First-principles data

Q: What does DFT-r2SCAN give for V2RuSi [Ama2]?
A: The field gradient Vzz (Ru) is 6.82 ×10²¹ V/m², the field gradient's asymmetry (Ru) is 0.20, the quadrupole coupling size (Ru) is 75.9 MHz, the highest NQR line (Ru) is 22.6 MHz, the field gradient Vzz (Si) is 0.91 ×10²¹ V/m² and the field gradient's asymmetry (Si) is 0.35.